Compound  Space group  Functional  Remark  Unit cell volume [Å³]  Number of formula units Z  Volume per atom [Å³]
Co2PtNiAl2  P4mm, tetragonal  HSE06  doubtful: the cell isn't fully relaxed  74.10  1  12.35